DFT results

When CoAg$_3$Al$_3$ (space group R3m) is calculated with GGA-PBEsol (remark: another spin order may be lower), the magnetic moment per formula unit is 0.85 μB.

We ran r²SCAN on Ba8NiNb7O28 (space group Cm) (remark: the magnetic order is undecided) and found that its magnetic moment per formula unit is 5.00 μB.

When Zr4CuN2 (space group I4/mmm) is calculated with r²SCAN (remark: the magnetic order is undecided), the magnetic moment per formula unit is 0.00 μB.

We ran r²SCAN on TmAu (space group Pm-3m) (remark: other calculations of this phase find no net moment) and found that its magnetic moment per formula unit is 1.52 μB.

When Zn$_6$SbBrO$_{12}$ (space group R-3) is calculated with r²SCAN+rVV10, the magnetic moment per formula unit is 0.00 μB.

When CuCo$_3$ (space group Cmmm) is calculated with GGA-PBE (remark: another spin order may be lower), the magnetic moment per formula unit is 4.96 μB.

We ran GGA-PBE on Dy$_3$MgRh$_3$ (space group R-3) (remark: 4f moments left out) and found that its magnetic moment per formula unit is 0.00 μB.

We ran r²SCAN on Ti$_3$Al (trititanium aluminide) (space group P6$_3$/mmc) and found that its magnetic moment per formula unit is 0.00 μB.

We ran HSE on Li$_3$TmS$_3$ (space group R-3) (remark: 4f moments left out) and found that its magnetic moment per formula unit is 0.00 μB.

When Sc$_3$Co$_2$ZnIn$_3$ (space group P-6) is calculated with r²SCAN (remark: the magnetic order is undecided), the magnetic moment per formula unit is 0.77 μB.

When Fe$_4$Ni$_3$ (space group P-1) is calculated with r²SCAN, the magnetic moment per formula unit is 13.36 μB.

When AlSI (space group Pca2$_1$) is calculated with r²SCAN+rVV10, the magnetic moment per formula unit is 0.00 μB.

When ThVO4Br (space group P-1) is calculated with r²SCAN+rVV10, the magnetic moment per formula unit is 0.00 μB.

We ran r²SCAN+rVV10 on Th3As4 (space group Pnma) and found that its magnetic moment per formula unit is 0.00 μB.

We ran HSE on FePtPdNi (space group I-4m2) and found that its magnetic moment per formula unit is 5.38 μB.

When T2-Ta$_5$SiB$_2$ (space group I4/mcm) is calculated with r²SCAN, the magnetic moment per formula unit is 0.00 μB.

We ran LAK on NiSO$_4$·H$_2$O (space group C2/c) (remark: in its own antiferromagnetic order) and found that its magnetic moment per formula unit is 0.00 μB.

We ran r²SCAN+rVV10 on BaCdSbF (space group P4/nmm) and found that its magnetic moment per formula unit is 0.00 μB.

When Ti$_3$NiBi (space group P2$_1$/m) is calculated with r²SCAN, the magnetic moment per formula unit is 0.00 μB.

We ran r²SCAN on LaIrGe$_2$ (space group Cmcm) and found that its magnetic moment per formula unit is 0.00 μB.

When La$_3$CBr$_6$ (space group P-1) is calculated with r²SCAN, the magnetic moment per formula unit is 0.00 μB.

When CsFeF$_6$ (space group R-3m) is calculated with PBEsol+SOC (remark: another spin order may be lower), the magnetic moment per formula unit is 3.00 μB.

We ran GGA-PBE on Be$_2$B (diberyllium boride) (space group P-62m) and found that its magnetic moment per formula unit is 0.00 μB.

When Sr$_2$MnFeO$_5$ (space group Ima2) is calculated with r²SCAN+U, the magnetic moment per formula unit is 0.00 μB.